Calculated properties

NiScO(BO<sub>3</sub>) (Pmc2<sub>1</sub>) by r²SCAN+U -> stiffness coefficient c<sub>11</sub> 239 GPa, stiffness coefficient c<sub>12</sub> 104 GPa, stiffness coefficient c<sub>13</sub> 94.4 GPa, stiffness coefficient c<sub>22</sub> 312 GPa, stiffness coefficient c<sub>23</sub> 130 GPa, stiffness coefficient c<sub>33</sub> 277 GPa
TlSbF8 (Amm2) by HSE06 -> threshold energy for strong absorption (10 per micrometer) 5.500 eV, reflectance (589 nm) 4.374 %, refractive index n (λ = 589 nm) 1.529, imaginary part of the refractive index at 589 nm 0.000, refractive index n (λ = 193 nm) 1.658, imaginary part of the refractive index at 193 nm 0.382
PdGeSe (Pca2<sub>1</sub>) by HSE06 -> calculated energy band gap 0.00 eV
Ti<sub>3</sub>Nb<sub>3</sub>Au<sub>2</sub> (R32) by r²SCAN -> interband part of Im ε(ω) at a photon energy of 3 eV 11, interband part of Im ε(ω) at a photon energy of 5 eV 10
Co<sub>3</sub>MnSe<sub>4</sub> (P-43m) by r²SCAN -> Co RMS displacement per axis at 0 K 0.047 Å, Mn RMS displacement per axis at 0 K 0.045 Å, Se RMS displacement per axis at 0 K 0.044 Å
zinc-blende ZnTe(110) with a perovskite GdGaO<sub>3</sub>(100) overlayer by r²SCAN+rVV10 with HSE06 band edges (remark: 4f levels left out) -> band offset VBM(film) − VBM(substrate) -3.10 eV, band offset CBM(film) − CBM(substrate) 0.69 eV
BaCo(SeO<sub>3</sub>)<sub>2</sub> (100) (Pnma), terminated by SeO<sub>2</sub> over O, from the bulk band edges by HSE06 -> surface ionization energy 6.91 eV
V<sub>2</sub>MoMn<sub>3</sub>B<sub>4</sub> (Amm2) by r²SCAN -> stiffness coefficient c<sub>44</sub> 183 GPa, stiffness coefficient c<sub>55</sub> 217 GPa, stiffness coefficient c<sub>66</sub> 240 GPa